Simulation summary

We ran the study of a defect in HSE06 (with r2SCAN's lattice and size correction) on a Si atom occupying a Bi lattice site in Bi10Mo3O24 [C2, #5] and found that its E_C − E_D (HSE06) is 0.85 eV and its distance of the deepest charge transition level from the closer band edge, calculated with HSE06 is 0.85 eV.

When CsRb2CuO2 [I4/mmm] is calculated with HSE06, the theoretical E_g (direct) is 2.84 eV and the theoretical band gap with SOC is 2.82 eV.

When Au3HfTe4 [P-43m, #215] is calculated with r2SCAN+rVV10, the shear modulus G is 16 GPa and the Young's modulus (Y) is 42 GPa.

We ran r2SCAN+rVV10 on La4BiSb2Se [P2/m] and found that its 4p-projected local density of states at the Fermi level per eV per selenium atom is 0.039.

We ran r2SCAN+rVV10 on Si50B50 glass (at.%, mass density 2.318 g cm⁻³) (remark: a learned potential made the glass; this method failed its lab check; its conductivities tend to be low) and found that its Allen–Feldman thermal conductivity κ_AF at T = 600 K is 0.839 W/m-K.

When GeSiSe3 [P-31m] is calculated with r2SCAN+rVV10, the DOS(E_F) is 0.45 per eV per atom.

When CaHgI4 [P2/m, #10] is calculated with r2SCAN+rVV10, the nearest-neighbour bond length d(Hg–I) is 3.02 Å and the nearest-neighbour bond length d(Ca–I) is 3.10 Å.

When Mg2ScBiO6 [R3, #146] is calculated with r2SCAN, the effective mass of electrons is 0.57 m_e.

We ran GAM on Ti3TaTl2C2 [P3m1, #156] and found that its N(E) within ~0.2 eV of E_F is 0.382 states/eV per atom.

When K2Re3S6 [C2/c, #15] is calculated with r2SCAN shifted to the HSE06 gap, the refractive index in the long-wavelength limit is 2.77, the clamped-ion dielectric permittivity ε(∞) is 7.68, the optical constant n at 589 nm is 3.08, the Δn(λ → ∞) is 0.081, the optical birefringence at 589 nm is 0.158 and the direct absorption edge (α = 1 μm⁻¹) is 2.50 eV.

When Co3Pd8 [C2/m, #12] is calculated with PBEsol, the mean spin polarisation of the phonon-limited current is 88 %, the phonon-limited current spin polarization P, maximized over direction is 90 %, the magnitude of the mean phonon-limited current spin polarization is 88 % and the ρ_ph(300 K) along the most conductive axis is 4.98 μΩ cm.

When VGa12Al6 [R-3, #148] is calculated with r2SCAN, the Drude plasma frequency is 4.61 eV, the Fermi-surface rms average of v_F is 6.49 ×10⁵ m/s, the interconnect figure of merit ρλ is 16.0 ×10⁻¹⁶ Ω m², the smallest principal plasma frequency is 4.58 eV, the maximum plasma frequency is 4.66 eV and the ρ × λ (best axis) is 15.9 ×10⁻¹⁶ Ω m².

We ran r2SCAN+rVV10 on the Sc2O3(110)–NiAl(110) interface and found that its separation between the metal and substrate slabs is 2.12 Å.

When AgSe6Br2 [P-1, #2] is calculated with r2SCAN+rVV10, the number of 4d electrons per silver atom in filled states is 9.7, the centroid of the occupied Ag 4d PDOS (E_F = 0) is -3.82 eV, the number of 4p electrons per selenium atom in filled states is 4.0, the number of 4p electrons per bromine atom in filled states is 5.5 and the centroid of the occupied Br 4p PDOS (E_F = 0) is -2.22 eV.

We ran r2SCAN on Mg3Al2 [P4132, #213] (remark: metallic, and in good metals electrons carry most of the heat) and found that its Pugh's ratio B/G is 2.08, its longitudinal sound velocity v_L is 6.54 km s⁻¹, its shear wave velocity is 3.54 km s⁻¹, its average speed of sound is 3.95 km s⁻¹, its characteristic Debye temperature Θ is 435 K and its lower limit of lattice thermal conductivity is 1.0 W/m-K.

When a neutral Zn vacancy in Sr2RhZn [R3m] (28-atom cell, from the pure elements) is calculated with r2SCAN+SOC, the formation energy E_f is 1.5 eV.

We ran r2SCAN on CaLaNS [R3m, #160] and found that its elastic constant C11 is 136 GPa, its elastic constant C12 is 71.6 GPa, its elastic constant C13 is 49.4 GPa, its elastic constant C33 is 146 GPa, its elastic constant C44 is 46.8 GPa and its elastic constant C14 is -8.1 GPa.

When BiTeO4 [C2/c] is calculated with HSE06, the theoretical energy band gap is 0.0 eV.

We ran PBEsol on ordered Mg0.4Cd0.6S [Imm2, #44] and found that its theoretical smallest direct gap is 1.647 eV.

We ran r2SCAN on the (112) face of UFeGa5 [P4/mmm, #123] (terminated by 2 Ga, with UFeGa beneath) and found that its surface energy σ is 1.5 J/m².

When C8H24Cl2N4 [P21/c] is calculated with r2SCAN+rVV10, the bulk modulus K is 12 GPa.

We ran r2SCAN+rVV10 on CaLa2Te4 [I-42d, #122] and found that its formation enthalpy is -1.9 eV/atom.

We ran r2SCAN on Li2In [Cmcm, #63] and found that its reflectivity for light of wavelength 450 nm is 47 %, its reflectivity for light of wavelength 550 nm is 44 %, its reflectivity for light of wavelength 633 nm is 50 % and its reflectivity for light of wavelength 650 nm is 50 %.

When C8H7FO2 [P21/c, #14] is calculated with r2SCAN+rVV10, the electric field gradient (EFG) V_zz at fluorine nuclei is 26.9 ×10²¹ V/m² and the asymmetry parameter η of the F EFG tensor is 0.22.

We ran r2SCAN on SrRuZnGa2 [P4/mmm, #123] and found that its absorptive part of the interband relative permittivity at 3 eV is 15 and its absorptive part of the interband relative permittivity at 5 eV is 8.6.

We ran HSE06 on Ta4CrRh [P2/m] and found that its N(E) within ~0.4 eV of E_F is 0.410 states/eV per atom.

We ran r2SCAN+rVV10 on the (103) face of Hg2SnGeAs4 [I-4, #82] and found that its surface energy σ is 0.6 J/m².

We ran r2SCAN on Sr3GaGe3 [Imm2, #44] and found that its mean interband contribution to Im ε between 800 and 2500 nm is 14.1, its mean absorption cross section per unit volume of a small sphere in water at wavelengths from 700 to 1350 nm is 9.1 μm² per μm³ and its mean absorption cross section per unit volume of a small sphere in water at wavelengths from 400 to 700 nm is 10.6 μm² per μm³.

We ran r2SCAN on ScNi4Rh [F-43m, #216] and found that its bulk modulus K is 188 GPa.

We ran HSE06 on an O atom occupying a N lattice site in BaMg3TiN4 [Cm, #8] (Wyckoff site 2a, x = 0.25, y = 0, z = 0.85) (remark: further charges may be stable) and found that its (+1/0) thermodynamic transition level above the valence band edge is 3.29 eV and its (+1/0) thermodynamic transition level below the conduction band edge is 0.04 eV.

When Cu on Ta's site in Tl3Cu3Ta2S8 [C2] (in the growth that favours it most) is calculated with r2SCAN+rVV10 with HSE06 band edges, the formation energy at the VBM for charge state -3 is 5.32 eV and the formation energy at the VBM for charge state -4 is 7.23 eV.

We ran r2SCAN + spin-orbit coupling on holes in Cu3AsO4 [P-43m] (remark: The undoped crystal's own electrons and holes change the coefficient by 10 μV/K or more up to 10²¹ per cm³ at 300 K, up to 10²¹ at 600 K and up to 10²¹ at 900 K, and the second set's often at heavier doping and lower temperature too. Those values, of which some even have their sign reversed, hang on the overlap, and on giving electrons and holes the same relaxation time. r2SCAN can close a real gap. HSE06 gives these bands a gap of 0.36 eV) and found that its Seebeck coefficient at 900 K and a carrier concentration of 1e+18 cm⁻³ is -24 μV K⁻¹, its Seebeck coefficient at 900 K and a carrier concentration of 1e+19 cm⁻³ is -24 μV K⁻¹, its Seebeck coefficient at 900 K and a carrier concentration of 1e+20 cm⁻³ is -23 μV K⁻¹ and its Seebeck coefficient at 900 K and a carrier concentration of 1e+21 cm⁻³ is -16 μV K⁻¹.